DFT results

formula  space group  method  result
Y3Pd5  Cmcm  r²SCAN  average volume of yttrium atoms by Bader partitioning 14.8 Å³; average volume of palladium atoms by Bader partitioning 22.5 Å³
Hf4CuGaC2  P-6m2  r²SCAN  average volume of hafnium atoms by Bader partitioning 13.5 Å³; average volume of copper atoms by Bader partitioning 20.8 Å³; average volume of gallium atoms by Bader partitioning 23.6 Å³; average volume of carbon atoms by Bader partitioning 13.8 Å³
CaMgIn  P6_3/mmc  r²SCAN  average volume of calcium atoms by Bader partitioning 16.1 Å³; average volume of magnesium atoms by Bader partitioning 11.6 Å³; average volume of indium atoms by Bader partitioning 52.9 Å³
AuSeO4  P-1  r²SCAN+rVV10  average volume of gold atoms by Bader partitioning 21.8 Å³; average volume of selenium atoms by Bader partitioning 8.5 Å³; average volume of oxygen atoms by Bader partitioning 15.1 Å³